Computed values

* rhombohedral Zr2VAl3 (R-3m), (0001)-layered antiferromagnetic order: r2SCAN (remark: doubtful: it includes the strain energy of another functional's geometry) energy relative to the ferromagnetically initialized configuration -341.2 meV per V atom